{"formula": "KNaHgI4", "sg": "P2_1/m, #11", "xc": "r2SCAN+rVV10", "computed min. direct gap (incl. SOC) [eV]": 2.14}